DFT results

1. SrAl₂Si₂ [P3̄m1]: anisotropic Eliashberg theory in PBEsol superconducting transition temperature from anisotropic Eliashberg theory 0.0 K; vs experimental value: SrAl2Si2 (122 type): superconducting temperature = 4.6 K (synthesized at high pressure)
2. Ti₃TlC [Pm3̄m]: anisotropic Eliashberg theory in PBEsol superconducting transition temperature from anisotropic Eliashberg theory 0.0 K
3. BaSrHg [I4mm]: anisotropic Eliashberg theory in PBEsol superconducting transition temperature from anisotropic Eliashberg theory 0.0 K
4. MgNiPdSn [F-43m]: anisotropic Eliashberg theory in PBEsol superconducting transition temperature from anisotropic Eliashberg theory 0.6 K
5. D022 hafnium trialuminide [I4/mmm]: anisotropic Eliashberg theory in PBEsol superconducting transition temperature from anisotropic Eliashberg theory 0.0 K
6. NaPd3H2 [Cmmm]: anisotropic Eliashberg theory in PBEsol superconducting transition temperature from anisotropic Eliashberg theory 5.2 K
7. ordered Hf₀.₅Ti₁.₅Al [P6̄m2]: anisotropic Eliashberg theory in PBEsol superconducting transition temperature from anisotropic Eliashberg theory 1.3 K
8. CaAcSb [I4/mmm]: anisotropic Eliashberg theory in PBEsol superconducting transition temperature from anisotropic Eliashberg theory 0.0 K
9. NaSnTe2 [R-3m]: anisotropic Eliashberg theory in PBEsol superconducting transition temperature from anisotropic Eliashberg theory 0.8 K
10. NaYPt₂As₂ [P6₃/mmc]: anisotropic Eliashberg theory in PBEsol superconducting transition temperature from anisotropic Eliashberg theory 6.4 K
11. YThH₆ [Pm3̄]: anisotropic Eliashberg theory in PBEsol superconducting transition temperature from anisotropic Eliashberg theory 0.2 K
12. Ti₂MoIr [Fm3̄m]: anisotropic Eliashberg theory in PBEsol superconducting transition temperature from anisotropic Eliashberg theory 2.2 K